Computed values

Ni4Co2RuMn (space group Pmm2) was studied in PET-OMat-S (machine-learned potential), where its conventional cell volume (8 atoms) equals 91.97 Å³.